- monoclinic FeO(SO4) in C2/c: r2SCAN conventional cell volume 323.4 Å³, number of formula units Z 4, volume per atom 11.55 Å³
- wurtzite BeTe: AM05 conventional cell volume 88.70 Å³, number of formula units Z 2
- tetragonal NbNi2 in I4/mmm: BLYP conventional cell volume 83.03 Å³, number of formula units Z 2
- tetragonal Ti2VWN2 in P4mm: r2SCAN conventional cell volume (6 atoms) 72.60 Å³
- triclinic Mn2VO6 in P-1: r2SCAN+U conventional cell volume 211.9 Å³, number of atoms in the cell 18
- GeAs2 in Pbam: PET-OMat-S+D3(BJ) (machine-learned potential) conventional cell volume 541.6 Å³, number of formula units Z 8
- tetragonal ordered Rb0.5Li0.5MgF3 in P4/mmm: r2SCAN conventional cell volume 128.1 Å³, number of atoms in the cell 10, volume per atom 12.81 Å³
- tetragonal Sr2CuO2F2 in I4/mmm: r2SCAN+rVV10 conventional cell volume 195.0 Å³, number of atoms in the cell 14
- hexagonal WRu5 in P-62m: r2SCAN+SOC conventional cell volume (6 atoms) 83.26 Å³
- V7Cu in I4/mmm: PBEsol conventional cell volume 204.3 Å³, number of atoms in the cell 16
- monoclinic Ga2As2Te5 in C2/m: r2SCAN+rVV10 conventional cell volume 508.9 Å³, number of atoms in the cell 18
- tetragonal YSc2AlN4 in I4/mmm: r2SCAN conventional cell volume 186.4 Å³, number of atoms in the cell 16, volume per atom 11.65 Å³
- MAX-phase Zr2InN: r2SCAN conventional cell volume 139.8 Å³, number of formula units Z 2, volume per atom 17.48 Å³
- Ga3Al5PAs7 in R3m: MACE-MPA-0 (machine-learned potential) conventional cell volume (hexagonal axes) 1109 Å³, number of formula units Z 3
- trigonal Y2CdSe4 in P3m1: SevenNet-0 (machine-learned potential) conventional cell volume (7 atoms) 241.9 Å³
- Pt5CdAs in P4/mmm: r2SCAN conventional cell volume (7 atoms) 114.5 Å³, volume per atom 16.36 Å³
- monoclinic Ba6Sb2AsS in P21/c: r2SCAN+rVV10 conventional cell volume 836.8 Å³, number of formula units Z 2
- RuRhAl4 in Cmmm: PET-OMat-S (machine-learned potential) conventional cell volume (12 atoms) 170.2 Å³
- tetragonal NaBH4 in P42/nmc: r2SCAN conventional cell volume 107.0 Å³, number of atoms in the cell 12
- Nb6C5N in C2/m: LDA conventional cell volume 258.7 Å³, number of formula units Z 2, volume per atom 10.78 Å³
- orthorhombic Sr2Al3Ge in Pmm2: PBEsol conventional cell volume (6 atoms) 156.4 Å³, volume per atom 26.06 Å³
- cubic RbTi2(PO4)3 in P213: r2SCAN conventional cell volume 952.6 Å³, number of formula units Z 4, volume per atom 13.23 Å³
- monoclinic Mo2VS4Se2 in Cm: PBE+D3(BJ) conventional cell volume (18 atoms) 316.2 Å³
- cubic SnSi2 in Fm-3m: GFN1-xTB (tight binding) conventional cell volume (12 atoms) 261.8 Å³
- monoclinic RhBr3 in C2/m: LDA conventional cell volume (Z = 4) 389.7 Å³
- Pd4Cu3Si in I4/mmm: r2SCAN conventional cell volume (Z = 2) 210.9 Å³
- HfZn3AlGa2 in C2/c: PBEsol conventional cell volume 488.9 Å³, number of formula units Z 4
- RuCu5 in C2/m: PBEsol conventional cell volume 141.1 Å³, number of formula units Z 2
- CaZn4O5 in P3m1: r2SCAN conventional cell volume 256.4 Å³, number of formula units Z 2
- orthorhombic BaAg2HfSe4 in I222: r2SCAN conventional cell volume (16 atoms) 454.6 Å³
- BaCO3 in R3m: PBE+D3(BJ) conventional cell volume (hexagonal axes, 15 atoms) 227.7 Å³
- tetragonal Cr2B in I4/mcm: PBEsol conventional cell volume 109.6 Å³, number of formula units Z 4